{"compound": "Ti2TaPd3SiGe2", "space_group": "Pm", "method": "PBEsol", "volume of the unit cell (Z = 1) [Å³]": 136.0}